[DFT (r2SCAN)] Pr4Y11S22 (space group No. 12): average partial charge on praseodymium by Bader partitioning = 1.94 e, average partial charge on yttrium by Bader partitioning = 2.03 e, average partial charge on sulfur by Bader partitioning = -1.37 e
[DFT (r2SCAN)] Ca2MgPt4Sn3 (space group No. 115): average partial charge on calcium by Bader partitioning = 1.47 e, average partial charge on magnesium by Bader partitioning = 1.57 e, average partial charge on platinum by Bader partitioning = -1.46 e, average partial charge on tin by Bader partitioning = 0.44 e
[DFT (r2SCAN)] Tl2F5 (space group No. 15): average partial charge on thallium by Bader partitioning = 1.73 e, average partial charge on fluorine by Bader partitioning = -0.69 e
[DFT (r2SCAN)] Ca2Pt4ZnGe3 (space group No. 115): average partial charge on calcium by Bader partitioning = 1.46 e, average partial charge on platinum by Bader partitioning = -1.08 e, average partial charge on zinc by Bader partitioning = 0.44 e, average partial charge on germanium by Bader partitioning = 0.32 e
[DFT (r2SCAN)] Dy3Mn3Ga2Si (space group No. 189): average partial charge on dysprosium by Bader partitioning = 1.44 e, average partial charge on manganese by Bader partitioning = 0.11 e, average partial charge on gallium by Bader partitioning = -1.56 e, average partial charge on silicon by Bader partitioning = -1.52 e
[DFT (r2SCAN)] Dy4CoCd (space group No. 216): average partial charge on dysprosium by Bader partitioning = 0.88 e, average partial charge on cobalt by Bader partitioning = -2.13 e, average partial charge on cadmium by Bader partitioning = -1.33 e
[DFT (r2SCAN)] MgAu7 (space group No. 225): average partial charge on magnesium by Bader partitioning = 1.63 e, average partial charge on gold by Bader partitioning = -0.23 e
[DFT (r2SCAN)] orthorhombic holmium aluminate: average partial charge on holmium by Bader partitioning = 2.20 e, average partial charge on aluminum by Bader partitioning = 2.59 e, average partial charge on oxygen by Bader partitioning = -1.60 e